{"compound": "CaH6RuSr", "space_group": "F-43m, no. 216", "method": "WC", "volume of the unit cell (Z = 4) [Å³]": 397.6, "volume per atom [Å³]": 11.05}